First-principles data

Crystal & Space group & Functional & Result \\
\hline
GaAl$_{3}$P$_{2}$Sb$_{2}$ & Amm2 & PBEsol & cell volume V 390.1 Å³; number of formula units Z 2 \\
ordered Ga$_{0.25}$Al$_{0.75}$P$_{0.75}$As$_{0.25}$ & P3m1 & PBEsol+D3 & cell volume V 168.2 Å³; number of atoms in the cell 8 \\
YScAg$_{2}$ & P4/mmm & HSE06 & cell volume V (Z = 1) 88.53 Å³ \\
VSbO$_{5}$ & P$\bar{1}$ & r²SCAN & cell volume V 200.9 Å³; number of formula units Z 2 \\
AlTaO4 & Pbcn & MACE-MPA-0 (machine-learned potential) & cell volume V 248.0 Å³; number of atoms in the cell 24 \\
PdCu2Al3 & P4/mmm & r2SCAN+rVV10 & cell volume V 79.54 Å³; number of atoms in the cell 6 \\
Cd$_{4}$Zn$_{4}$Se$_{7}$Te & P3m1 & PBEsol & cell volume V 412.3 Å³; number of formula units Z 1 \\
LaNi$_{2}$GaN & Cmcm & r²SCAN & cell volume V 294.6 Å³; number of formula units Z 4; volume per atom 14.73 Å³ \\
Ba$_{2}$HFCl$_{2}$ & P$\bar{4}$m2 & vdW-DF2 & cell volume V (6 atoms) 148.0 Å³ \\
Sc3In2GaN6 & C2/m & LDA & cell volume V 267.6 Å³; number of formula units Z 2 \\
CaAg$_{3}$B & P$\bar{6}$m2 & r²SCAN & cell volume V (5 atoms) 92.36 Å³ \\
Ag & Cmcm & PET-OMat-S (machine-learned potential) & cell volume V (4 atoms) 71.41 Å³ \\
Pb2GeSn & R-3m & HSE06 & cell volume V (hexagonal axes, 24 atoms) 843.2 Å³ \\
WMo$_{3}$S$_{8}$ & Cm & PBE+D3(BJ) & cell volume V 414.3 Å³; number of formula units Z 2; volume per atom 17.26 Å³ \\
Cs$_{2}$SrTe$_{2}$O$_{8}$ & R$\bar{3}$m & PBEsol & cell volume V (hexagonal axes) 744.9 Å³; number of atoms in the cell 39 \\
Li2CaMgBr5Cl & P1 & PBEsol & cell volume V (Z = 1) 245.7 Å³ \\
Hf$_{4}$NbN$_{5}$ & R$\bar{3}$m & PBEsol & cell volume V (hexagonal axes) 334.7 Å³; number of formula units Z 3; volume per atom 11.16 Å³ \\
MgPdInSb3 & Cm & r2SCAN+rVV10 & cell volume V 1232 Å³; number of atoms in the cell 48 \\
BaGe2S5 & Fd-3m & r2SCAN+rVV10 & cell volume V 3333 Å³; number of formula units Z 16; volume per atom 26.04 Å³ \\
Cr$_{4}$Si$_{3}$ & I222 & r²SCAN & cell volume V 543.1 Å³; number of atoms in the cell 42 \\
NaErMgCl$_{6}$ & Cc & r2SCAN+rVV10 & cell volume V 887.0 Å³; number of atoms in the cell 36; volume per atom 24.64 Å³ \\
SnZr$_{2}$NbO$_{8}$ & P$\bar{4}$m2 & PBE & cell volume V 141.1 Å³; number of formula units Z 1 \\
Ta$_{2}$V$_{4}$Si$_{3}$C$_{3}$ & C2/c & r²SCAN & cell volume V 572.6 Å³; number of atoms in the cell 48 \\
BaRaPdO3 & C2/c & PET-MAD-S 1.6 (machine-learned potential) & cell volume V 431.2 Å³; number of formula units Z 4 \\
FeCo$_{2}$Ni & Pmm2 & EAM (force field) & cell volume V (4 atoms) 44.62 Å³; volume per atom 11.15 Å³ \\
In$_{3}$Ga & Pm$\bar{3}$m & optPBE-vdW & cell volume V 105.4 Å³; number of formula units Z 1 \\
ZrSn2PtSe8 & C2/m & r²SCAN & cell volume V 629.3 Å³; number of formula units Z 2 \\
KNbF$_{6}$ & Cmcm & PBE & cell volume V 880.3 Å³; number of atoms in the cell 32; volume per atom 27.51 Å³ \\
InAuSb$_{2}$ & P3m1 & revPBE & cell volume V (Z = 1) 138.0 Å³; volume per atom 34.50 Å³ \\
face-centered cubic Au & - & PBEsol & cell volume V (4 atoms) 68.01 Å³; volume per atom 17.00 Å³ \\
Li$_{2}$MoTe$_{3}$ & C2/m & r²SCAN & cell volume V 557.0 Å³; number of atoms in the cell 24 \\
Mg$_{4}$Si$_{3}$GeN$_{8}$ & P1 & PBEsol & cell volume V 174.8 Å³; number of formula units Z 1 \\